Calculated properties

SrCaAuBi (F-43m) by r2SCAN+rVV10 and r2SCAN -> wavenumber of the most intense infrared band 114 1/cm, intensity of the strongest IR band 948 km/mol, infrared intensity sum 1179 km/mol, highest LO frequency of the IR-active modes 157 1/cm
CoCr3O12Y4 (P-1, No. 2) by r2SCAN+U and HSE06 -> wavenumber of the most intense infrared band 415 1/cm, intensity of the strongest IR band 2356 km/mol, infrared intensity sum 17530 km/mol, highest LO frequency of the IR-active modes 720 1/cm
As2BaCu2O8 (P21/c, No. 14) by r2SCAN and HSE06 -> wavenumber of the most intense infrared band 773 1/cm, intensity of the strongest IR band 1369 km/mol, infrared intensity sum 6997 km/mol, highest LO frequency of the IR-active modes 880 1/cm
potassium carbonate (P21/c, No. 14) by r²SCAN -> wavenumber of the most intense infrared band 1411 1/cm, intensity of the strongest IR band 1286 km/mol, infrared intensity sum 3087 km/mol, highest LO frequency of the IR-active modes 1514 1/cm
CoF6NiZn (P-31c, No. 163) by r2SCAN+U and HSE06 -> wavenumber of the most intense infrared band 380 1/cm, intensity of the strongest IR band 870 km/mol, infrared intensity sum 1997 km/mol, highest LO frequency of the IR-active modes 518 1/cm
lithium tetraborate (I41cd, No. 110) by r²SCAN -> wavenumber of the most intense infrared band 1359 1/cm, intensity of the strongest IR band 1762 km/mol, infrared intensity sum 10555 km/mol, highest LO frequency of the IR-active modes 1492 1/cm
Se4Tl3V (I-43m, No. 217) by r2SCAN+rVV10 and r2SCAN -> wavenumber of the most intense infrared band 66 1/cm, intensity of the strongest IR band 693 km/mol, infrared intensity sum 1084 km/mol, highest LO frequency of the IR-active modes 381 1/cm
Ba2CuO8P2 (C2/m, No. 12) by r2SCAN and HSE06 -> wavenumber of the most intense infrared band 931 1/cm, intensity of the strongest IR band 2228 km/mol, infrared intensity sum 7521 km/mol, highest LO frequency of the IR-active modes 1155 1/cm